DFT results

* copper(II) metavanadate in P-1: Boltzmann equation in the hybrid HSE06 (remark: without scattering by spins) ratio of the best direction's lattice thermal conductivity to the worst's at 300 K by the Boltzmann equation in HSE06 2.76, lattice thermal conductivity in its worst direction at 300 K by the Boltzmann equation in HSE06 2.37 W/(m K), mean lattice thermal conductivity at 300 K by the Boltzmann equation in HSE06 4.48 W/(m K), mean lattice thermal conductivity in HSE06 at 300 K in grains of 50 nm 3.6 W/(m K)